DFT results

At the r²SCAN level, BaGa₄O₇ (P6₃/m) (600 K) shows a Λ_median of heat-carrying phonons of 27 nm, a median group velocity of heat-carrying phonons of 3.2 km/s and a median lifetime of heat-carrying phonons of 7.6 ps.
At the r²SCAN+rVV10 level, BiInTe (Pnma) (600 K) shows a Λ_median of heat-carrying phonons of 24 nm, a median group velocity of heat-carrying phonons of 1.2 km/s and a median lifetime of heat-carrying phonons of 18 ps.
At the r²SCAN level, Ca₂HfS₄ (Cmmm) (600 K) shows a Λ_median of heat-carrying phonons of 10 nm, a median group velocity of heat-carrying phonons of 2.7 km/s and a median lifetime of heat-carrying phonons of 4.5 ps.
At the r²SCAN level, SrMgSbF (P4/nmm) (600 K) shows a Λ_median of heat-carrying phonons of 7.7 nm, a median group velocity of heat-carrying phonons of 2.1 km/s and a median lifetime of heat-carrying phonons of 3.4 ps.